Simulation summary

| compound | symmetry | method | bulk modulus B [GPa] |
|---|---|---|---|
| lithium rubidium molybdate | Cc, No. 9 | r2SCAN | 24 |
| ScYAuAg | F-43m, No. 216 | PBEsol | 94 |
| Bi2FeCrO6 | R3 | r2SCAN+U | 125 |
| Ba2Ag2ZnO2Se2 | Cmce, No. 64 | r2SCAN | 56 |
| Ga4HCl6 | Pmn2_1, No. 31 | r2SCAN+rVV10 | 17 |
| Ti5InGa4 | P4/mmm, No. 123 | r2SCAN | 122 |
| Al5P3As2 | R3m, No. 160 | PET-OMat-S (machine-learned potential) | 76 |
| TiTa5Mn6C2 | I41md | r2SCAN | 151 |